Ir₃Se₄ [R3̄m]; r²SCAN+rVV10; unit cell volume (hexagonal axes, Z = 3) 419.8 Å³
AgPdO₃ [Cmmm]; r²SCANh; unit cell volume 232.4 Å³; number of atoms in the cell 20